DFT results

crystal; space group; theory; Λ50 (r2SCAN+U phonon BTE, 300 K) [nm]; four-phonon contribution to the total scattering rate of heat-carrying phonons at 300 K (BTE, r2SCAN+U) [%]
Cu11Mn13O32; C2/m; r2SCAN+U; 34.1; 7.0